Computed values

HSE06 run on RbCaCl3 in R-3c finished: computed band-gap energy = 6.70 eV
r2SCAN run on Ba3Ge4Ta6O26 in P-62m finished: formation enthalpy = -2.82 eV atom⁻¹
PBE run on PbGeS3 in P2_1/c finished: cell volume per atom = 27.4 Å³/atom
PBEsol run on Ta2Mo3 in R-3m finished: elastic constant C33 = 346.5 GPa, elastic constant C44 = 120.9 GPa, direction-averaged ωp = 6.569 eV, intraband plasma frequency ωp (E ∥ ab) = 6.841 eV, Drude plasma energy ħω_p along the c axis = 5.988 eV, (ρλ)_avg over directions = 8.893 10⁻¹⁶ Ω m²
HSE06 run on SbOI in Pnma finished: computed band-gap energy = 1.92 eV
r²SCAN+U+rVV10 run on CdCrF5 in Immm finished: calculated density = 4.39 g/cm3, decomposition energy (negative if stable) = 53 meV per atom
HSE06, with the vacuum from r²SCAN+rVV10 run on BiICl2 in P-1, (001) slab, against: InP finished: surface ionisation potential at the HSE06 level = 7.43 eV, surface electron affinity χ calculated with HSE06 = 4.01 eV
r2SCAN run on YbCuSb in P6_3/mmc finished: formation enthalpy = -0.78 eV atom⁻¹
PBEsol+DMFT at 600 K with a fixed double counting, paramagnetic run on BaCo2Ge2 in I4/mmm, double counting: fixed, kelvin: 600 finished: gap in the paramagnetic DMFT spectral function = 0.0 eV, DMFT mass enhancement 1/Z = 1.4, DMFT-calculated electronic heat capacity coefficient per f.u. = 12.7 mJ/(mol K²), maximum single-axis long-lived local moment of the paramagnetic phase from DMFT = 0.2 μ_B, largest instantaneous local magnetic moment along one axis from DMFT = 1.43 μ_B
r²SCAN+rVV10 run on BaFeS2 in C2/c finished: net magnetization = 0.00 μ_B/atom
PBEsol run on Mg2IrH2 in Cmcm finished: formation enthalpy = -0.40 eV atom⁻¹
r2SCAN run on Hf2TcOs in Fm-3m finished: calculated density = 15.69 g/cm3, energy of cohesion = 7.45 eV atom⁻¹, total DOS at the Fermi energy = 0.71 per eV per atom
r2SCAN run on BaPbHf2O6 in P4/mmm (remark: doubtful) finished: harmonic mean of the directional hole effective masses = 0.595 mₑ
PBEsol run on KLiTe in P4/nmm (remark: doubtful) finished: harmonic mean of the directional hole effective masses = 0.607 mₑ
r2SCAN run on RbAsSe2 in Cc finished: ion-clamped dielectric constant (r²SCAN) = 4.84
r2SCAN run on Hf2TaN4 in I4/mmm finished: calculated density = 11.61 g/cm3, decomposition energy (negative if stable) = 125 meV per atom, energy of cohesion = 7.25 eV atom⁻¹, total DOS at the Fermi energy = 0.18 per eV per atom
PBEsol run on rock-salt SrS in Fm-3m, -1.2% uniaxial strain along [111] (remark: without LO-TO splitting) finished: highest Γ-point phonon frequency = 188 cm⁻¹; vs observed: unstrained SrS (NaCl type, Fm-3m): zone-centre TO phonon = 194 cm⁻¹
isotropic Eliashberg theory in PBEsol run on LiPbSn2 in P4/mmm finished: superconducting transition temperature from isotropic Eliashberg theory = 3.1 K
r2SCAN run on Na2Sr2PbO5 in P-1 finished: net magnetization = 0.00 μ_B/atom
PBEsol run on zinc-blende ZnS in F-43m, +1% uniaxial strain along [110] finished: harmonic mean of the directional hole effective masses = 0.354 mₑ, Voigt–Reuss–Hill shear modulus = 34.53 GPa, VRH Young's modulus = 90.33 GPa, E_strain = 0.363 meV per atom, isotropic Poisson ratio (VRH) = 0.308; vs observed: unstrained ZnS (F-43m): Young's modulus = 74 GPa (polycrystal, standard CVD); unstrained ZnS (cubic, F-43m): shear modulus = 31.5 GPa; unstrained ZnS (sphalerite, F-43m): Poisson's ratio = 0.31 (isotropic polycrystal average); unstrained ZnS (zincblende, F-43m): hole mass = 0.59 m_e (300 K)
r2SCAN run on Ag3O4 in P2_1/c, wavelength: 555, thickness: 200 finished: minimum plasma energy over polarizations = 1.57 eV, ωp,mid/ωp,max (principal values) = 0.91, R at 555 nm = 39 %, negative of the ratio of the real to the imaginary part of the permittivity at 555 nm = 0.00, lightness index L* = 69, a* = 2
r2SCAN run on Li2Mg2HgCd5 in R-3m finished: cell volume per atom = 20.1 Å³/atom
PBEsol+DMFT at 600 K run on NiMo2O6 in P42/mnm, double counting: following, kelvin: 600 finished: relative spectral weight of the magnetic ions at the poorer edge of that gap = 5 %
PBE run on CaF2 in Fm-3m, -0.5% biaxial strain in the (001) plane (remark: doubtful) finished: harmonic mean of the directional hole effective masses = 2.017 mₑ